CaPb2O5 [P-1] was studied in r²SCAN, where its volume of the unit cell equals 237.1 Å³, its number of atoms in the cell equals 16 and its volume per atom equals 14.82 Å³.
Within EAM (force field), Fe<sub>2</sub>Au<sub>3</sub>Ni<sub>3</sub> [P-4m2, tetragonal] is found to have a unit cell volume of 107.2 Å³ and a number of formula units Z of 1.
Ti<sub>4</sub>PbSb [P-6m2, hexagonal] was studied in r²SCAN, where its cell volume V equals 111.4 Å³, its number of atoms in the cell equals 6 and its volume per atom equals 18.57 Å³.
WC-type MoP was studied in PET-OMat-S (machine-learned potential), where its cell volume equals 28.99 Å³ and its number of formula units Z equals 1.
BaCu5ZnP2 [P4/mmm] was studied in r²SCAN, where its cell volume (Z = 1) equals 145.6 Å³.
Ti<sub>3</sub>Pd<sub>5</sub> [P4/mmm, tetragonal] was studied in r2SCAN+D3(BJ), where its unit-cell volume (Z = 1) equals 120.6 Å³.
Within r2SCAN+rVV10, Cs2Cu2Te7Se [P21] is found to have a unit cell volume of 816.7 Å³, a number of formula units Z of 2 and a volume per atom of 34.03 Å³.
Nb<sub>3</sub>Au [Cmmm, orthorhombic] was studied in rev-vdW-DF2, where its unit cell volume equals 142.1 Å³ and its number of atoms in the cell equals 8.
Ba<sub>2</sub>AcNbO<sub>6</sub> [Fm-3m, cubic] was studied in r²SCAN, where its unit-cell volume equals 688.0 Å³ and its number of atoms in the cell equals 40.
Within rev-vdW-DF2, SrSnO<sub>2</sub>Br<sub>2</sub> [P4mm, tetragonal] is found to have a unit cell volume of 124.7 Å³ and a number of atoms in the cell of 6.
SiGa [P6<sub>3</sub>/mmc, hexagonal] was studied in LDA, where its cell volume (4 atoms) equals 68.87 Å³.
Cu<sub>3</sub>In [Pm-3m, cubic] was studied in r²SCAN, where its conventional cell volume equals 55.28 Å³, its number of formula units Z equals 1 and its volume per atom equals 13.82 Å³.
Within SevenNet-l3i5 (machine-learned potential), Mg<sub>4</sub>CBr<sub>4</sub> [I4/mmm, tetragonal] is found to have a unit cell volume (18 atoms) of 366.3 Å³ and a volume per atom of 20.35 Å³.
Ag<sub>2</sub>ScGaSSe<sub>3</sub> [P1, triclinic] was studied in PBEsol, where its unit cell volume (Z = 1) equals 195.8 Å³.
Within r2SCAN+rVV10, Cd<sub>2</sub>ZnSe<sub>3</sub> [Imm2, orthorhombic] is found to have a cell volume V (12 atoms) of 314.9 Å³.
Within r2SCAN+rVV10, Rb₃Ca₂US₆ [C2/m] is found to have a volume of the conventional unit cell (24 atoms) of 658.3 Å³ and a volume per atom of 27.43 Å³.